ErCr<sub>2</sub>Ga<sub>2</sub> (space group I4/mmm, tetragonal); r2SCAN (remark: another spin order may be lower); total spin moment: 2.74 μB/formula unit